First-principles data

crystal; symmetry; case; method; lowest ω_opt(Γ) (< 0 if imaginary) [1/cm]
CdGaAsSe; #160; cell parameters taken from CdGaAsS; r²SCAN; 37.37